Co₅Zn₄ in I4/mmm was studied in r2SCAN meta-GGA, where its Co 3d partial density of states at the Fermi level per eV per Co atom equals 0.76 and its Zn 3d partial density of states at the Fermi level per eV per Zn atom equals 0.014.
Cr3GeN in P-421m was studied in r2SCAN meta-GGA, where its modulus of rigidity equals 65 GPa and its Young's modulus E equals 167 GPa.
F on S's site in Na3AsS3 in P213 was studied in HSE06 hybrid DFT, where its (0/+) donor level above the valence band equals 1.49 eV, its (0/+) donor level below the conduction band equals 1.94 eV, its (-/0) acceptor level above the valence band equals 2.30 eV and its (-/0) acceptor level below the conduction band equals 1.13 eV.
Within r2SCAN+rVV10, Sr₂CaRh in Cmcm is found to have a real dielectric function ε_1(633 nm) of -4.5 and an imaginary part of the relative permittivity at 633 nm of 12.